## orthorhombic Cu2S2Se2SnZn (No. 42)
r²SCAN + spin-orbit coupling results
remark: The undoped crystal's own electrons and holes change the coefficient by 10 μV/K or more up to 10¹⁸ per cm³ at 300 K, up to 10¹⁹ at 600 K and up to 10²⁰ at 900 K, and the second set's often at heavier doping and lower temperature too. Those values, of which some even have their sign reversed, hang on the gap, and on giving electrons and holes the same relaxation time. r2SCAN usually makes a gap too narrow. HSE06 gives these bands a gap of 0.82 eV
undoped Seebeck coefficient (c, 300 K): -201 μV/K
undoped Seebeck coefficient (c, 600 K): -106 μV/K
undoped Seebeck coefficient (c, 900 K): -72 μV/K

## orthorhombic CuSSe2SnY (No. 63)
r²SCAN + spin-orbit coupling results
undoped Seebeck coefficient (900 K): -314 μV/K

## tetragonal Ba4C2CuLiO10 (No. 121)
r²SCAN + spin-orbit coupling results
remark: The undoped crystal's own electrons and holes change the coefficient by 10 μV/K or more up to 10¹⁸ per cm³ at 900 K, and the second set's often at heavier doping and lower temperature too. Those values hang on the gap, and on giving electrons and holes the same relaxation time. r2SCAN usually makes a gap too narrow. HSE06 gives these bands a gap of 2.69 eV
undoped Seebeck coefficient (a, 900 K): -47 μV/K
undoped Seebeck coefficient (c, 900 K): 1208 μV/K

## cubic AuF6Sb (No. 225)
r²SCAN + spin-orbit coupling results
remark: The undoped crystal's own electrons and holes change the coefficient by 10 μV/K or more up to 10²⁰ per cm³ at 600 K and up to 10²⁰ at 900 K, and the second set's often at heavier doping and lower temperature too. Those values, of which some even have their sign reversed, hang on the gap, and on giving electrons and holes the same relaxation time. r2SCAN usually makes a gap too narrow. HSE06 gives these bands a gap of 1.70 eV
undoped Seebeck coefficient (300 K): -534 μV/K
undoped Seebeck coefficient (600 K): -288 μV/K
undoped Seebeck coefficient (900 K): -215 μV/K

## tetragonal mercury tin selenide Hg2SnSe4 (No. 82)
HSE06 + spin-orbit coupling results
undoped Seebeck coefficient (a, 600 K): -564 μV/K
undoped Seebeck coefficient (a, 900 K): -378 μV/K
undoped Seebeck coefficient (c, 600 K): -565 μV/K
undoped Seebeck coefficient (c, 900 K): -370 μV/K

## tetragonal intermetallic NbGa3 (No. 139)
HSE06 + spin-orbit coupling results
undoped Seebeck coefficient (300 K): -7 μV/K
undoped Seebeck coefficient (600 K): -1 μV/K
undoped Seebeck coefficient (900 K): 6 μV/K

## monoclinic barium copper zirconium sulfide Ba2Cu2ZrS5 (No. 12)
HSE06 + spin-orbit coupling results
undoped Seebeck coefficient (600 K): -144 μV/K
undoped Seebeck coefficient (900 K): -112 μV/K

## hexagonal calcium monophosphide (CaP) (No. 189)
r²SCAN + spin-orbit coupling results
remark: The undoped crystal's own electrons and holes change the coefficient by 10 μV/K or more up to 10¹⁸ per cm³ at 600 K and up to 10¹⁹ at 900 K, and the second set's often at heavier doping and lower temperature too. Those values, of which some even have their sign reversed, hang on the gap, and on giving electrons and holes the same relaxation time. r2SCAN usually makes a gap too narrow. HSE06 gives these bands a gap of 0.97 eV
undoped Seebeck coefficient (300 K): -290 μV/K
undoped Seebeck coefficient (600 K): -175 μV/K
undoped Seebeck coefficient (900 K): -130 μV/K

## cubic intermetallic TiFe (No. 221)
r²SCAN + spin-orbit coupling results
remark: The undoped crystal's own electrons and holes change the coefficient by 10 μV/K or more up to 10²¹ per cm³ at 300 K, up to 10²¹ at 600 K and up to 10²¹ at 900 K, and the second set's often at heavier doping and lower temperature too. Those values hang on the overlap, and on giving electrons and holes the same relaxation time. HSE06 gives these bands no gap
undoped Seebeck coefficient (300 K): 4 μV/K
undoped Seebeck coefficient (600 K): 8 μV/K
undoped Seebeck coefficient (900 K): 12 μV/K

## Bi3AsTe3 (P21/m)
r²SCAN + spin-orbit coupling results
remark: The undoped crystal's own electrons and holes change the coefficient by 10 μV/K or more up to 10²⁰ per cm³ at 300 K, up to 10²¹ at 600 K and up to 10²¹ at 900 K, and the second set's often at heavier doping and lower temperature too. Those values, of which some even have their sign reversed, hang on the overlap, and on giving electrons and holes the same relaxation time. r2SCAN can close a real gap. HSE06 gives these bands no gap
undoped Seebeck coefficient (best conducting, 300 K): -51 μV/K
undoped Seebeck coefficient (best conducting, 600 K): -79 μV/K
undoped Seebeck coefficient (best conducting, 900 K): -89 μV/K
undoped Seebeck coefficient (second, 300 K): -57 μV/K
undoped Seebeck coefficient (second, 600 K): -112 μV/K
undoped Seebeck coefficient (second, 900 K): -129 μV/K

## orthorhombic tantalum platinum telluride TaPtTe5 (No. 63)
r²SCAN + spin-orbit coupling results
remark: The undoped crystal's own electrons and holes change the coefficient by 10 μV/K or more up to 10²¹ per cm³ at 300 K, up to 10²¹ at 600 K and up to 10²¹ at 900 K, and the second set's often at heavier doping and lower temperature too. Those values, of which some even have their sign reversed, hang on the overlap, and on giving electrons and holes the same relaxation time. r2SCAN can close a real gap
undoped Seebeck coefficient (a, 300 K): 6 μV/K
undoped Seebeck coefficient (a, 600 K): 12 μV/K
undoped Seebeck coefficient (a, 900 K): 18 μV/K
undoped Seebeck coefficient (b, 300 K): 19 μV/K
undoped Seebeck coefficient (b, 600 K): 38 μV/K
undoped Seebeck coefficient (b, 900 K): 56 μV/K

## tetragonal strontium calcium zinc nitride SrCaZnN2 (No. 107)
r²SCAN + spin-orbit coupling results
remark: The undoped crystal's own electrons and holes change the coefficient by 10 μV/K or more up to 10¹⁸ per cm³ at 900 K, and the second set's often at heavier doping and lower temperature too. Those values hang on the gap, and on giving electrons and holes the same relaxation time. r2SCAN usually makes a gap too narrow. HSE06 gives these bands a gap of 1.68 eV
undoped Seebeck coefficient (a, 600 K): 148 μV/K
undoped Seebeck coefficient (a, 900 K): 129 μV/K
undoped Seebeck coefficient (c, 600 K): -1053 μV/K
undoped Seebeck coefficient (c, 900 K): -833 μV/K

## tetragonal BCuHg2S4 (No. 82)
HSE06 + spin-orbit coupling results
undoped Seebeck coefficient (a, 900 K): -524 μV/K
undoped Seebeck coefficient (c, 900 K): -323 μV/K

## CHf2Tl MAX phase
r²SCAN + spin-orbit coupling results
remark: The undoped crystal's own electrons and holes change the coefficient by 10 μV/K or more up to 10²¹ per cm³ at 300 K, up to 10²¹ at 600 K and up to 10²¹ at 900 K, and the second set's often at heavier doping and lower temperature too. Those values hang on the overlap, and on giving electrons and holes the same relaxation time. r2SCAN can close a real gap. HSE06 gives these bands no gap
undoped Seebeck coefficient (a, 300 K): 7 μV/K
undoped Seebeck coefficient (a, 600 K): 13 μV/K
undoped Seebeck coefficient (a, 900 K): 18 μV/K
undoped Seebeck coefficient (c, 300 K): 12 μV/K
undoped Seebeck coefficient (c, 900 K): -17 μV/K

## orthorhombic Hg4SSe3 (No. 31)
r²SCAN + spin-orbit coupling results
remark: The undoped crystal's own electrons and holes change the coefficient by 10 μV/K or more up to 10¹⁹ per cm³ at 300 K, up to 10²⁰ at 600 K and up to 10²⁰ at 900 K, and the second set's often at heavier doping and lower temperature too. Those values, of which some even have their sign reversed, hang on the gap, and on giving electrons and holes the same relaxation time. r2SCAN usually makes a gap too narrow. HSE06 gives these bands a gap of 0.01 eV
undoped Seebeck coefficient (a, 300 K): -76 μV/K
undoped Seebeck coefficient (a, 600 K): -65 μV/K
undoped Seebeck coefficient (a, 900 K): -59 μV/K
undoped Seebeck coefficient (b, 300 K): -82 μV/K
undoped Seebeck coefficient (b, 600 K): -68 μV/K
undoped Seebeck coefficient (b, 900 K): -60 μV/K

## tetragonal In2Se2Te (No. 109)
r²SCAN + spin-orbit coupling results
undoped Seebeck coefficient (a, 900 K): -818 μV/K
undoped Seebeck coefficient (c, 900 K): -865 μV/K

## tetragonal indium aluminum arsenide In2AlAs3 (No. 119)
HSE06 + spin-orbit coupling results
undoped Seebeck coefficient (600 K): -640 μV/K
undoped Seebeck coefficient (900 K): -420 μV/K

## tetragonal strontium magnesium bismuth fluoride SrMgBiF (No. 129)
HSE06 + spin-orbit coupling results
undoped Seebeck coefficient (a, 600 K): -56 μV/K
undoped Seebeck coefficient (a, 900 K): -33 μV/K
undoped Seebeck coefficient (c, 600 K): -770 μV/K
undoped Seebeck coefficient (c, 900 K): -620 μV/K

## tetragonal As2Ca2Mg2O (No. 139)
HSE06 + spin-orbit coupling results
undoped Seebeck coefficient (a, 900 K): -482 μV/K

## tetragonal zinc tin diphosphide (ZnSnP2) (No. 115)
r²SCAN + spin-orbit coupling results
remark: The undoped crystal's own electrons and holes change the coefficient by 10 μV/K or more up to 10¹⁸ per cm³ at 900 K, and the second set's often at heavier doping and lower temperature too. Those values hang on the gap, and on giving electrons and holes the same relaxation time. r2SCAN usually makes a gap too narrow. HSE06 gives these bands a gap of 1.27 eV
undoped Seebeck coefficient (a, 600 K): -320 μV/K
undoped Seebeck coefficient (a, 900 K): -211 μV/K
undoped Seebeck coefficient (c, 600 K): -244 μV/K
undoped Seebeck coefficient (c, 900 K): -126 μV/K

## monoclinic AgGaSeTe (No. 9)
r²SCAN + spin-orbit coupling results
remark: The undoped crystal's own electrons and holes change the coefficient by 10 μV/K or more up to 10¹⁸ per cm³ at 900 K, and the second set's often at heavier doping and lower temperature too. Those values hang on the gap, and on giving electrons and holes the same relaxation time. r2SCAN usually makes a gap too narrow. HSE06 gives these bands a gap of 1.20 eV
undoped Seebeck coefficient (600 K): -417 μV/K
undoped Seebeck coefficient (900 K): -298 μV/K

## Al2SbAs (I-42d)
r²SCAN + spin-orbit coupling results
undoped Seebeck coefficient (900 K): -200 μV/K

## orthorhombic S2Sc2Te (No. 71)
HSE06 + spin-orbit coupling results
undoped Seebeck coefficient (a, 900 K): 630 μV/K
undoped Seebeck coefficient (b, 900 K): -470 μV/K
undoped Seebeck coefficient (c, 900 K): -158 μV/K

## TaSe3 (P21/m)
r²SCAN + spin-orbit coupling results
remark: The undoped crystal's own electrons and holes change the coefficient by 10 μV/K or more up to 10²⁰ per cm³ at 300 K, up to 10²¹ at 600 K and up to 10²¹ at 900 K, and the second set's often at heavier doping and lower temperature too. Those values hang on the overlap, and on giving electrons and holes the same relaxation time. r2SCAN can close a real gap. HSE06 gives these bands no gap
undoped Seebeck coefficient (300 K): 31 μV/K
undoped Seebeck coefficient (600 K): 24 μV/K
undoped Seebeck coefficient (900 K): 15 μV/K

## trigonal BaCu2GeS4 (No. 152)
r²SCAN + spin-orbit coupling results
undoped Seebeck coefficient (a, 900 K): -488 μV/K
undoped Seebeck coefficient (c, 900 K): -766 μV/K

## Cu2Ga2Te3S (C2)
r²SCAN + spin-orbit coupling results
remark: The undoped crystal's own electrons and holes change the coefficient by 10 μV/K or more up to 10¹⁸ per cm³ at 900 K, and the second set's often at heavier doping and lower temperature too. Those values hang on the gap, and on giving electrons and holes the same relaxation time. r2SCAN usually makes a gap too narrow. HSE06 gives these bands a gap of 1.36 eV
undoped Seebeck coefficient (600 K): -372 μV/K
undoped Seebeck coefficient (900 K): -239 μV/K

## AgNO2 (Imm2)
r²SCAN + spin-orbit coupling results
remark: The undoped crystal's own electrons and holes change the coefficient by 10 μV/K or more up to 10¹⁸ per cm³ at 900 K, and the second set's often at heavier doping and lower temperature too. Those values hang on the gap, and on giving electrons and holes the same relaxation time. r2SCAN usually makes a gap too narrow. HSE06 gives these bands a gap of 2.65 eV
undoped Seebeck coefficient (900 K): 100 μV/K

## Ba3Sr2Si2N6 (C2/c)
r²SCAN + spin-orbit coupling results
undoped Seebeck coefficient (900 K): -645 μV/K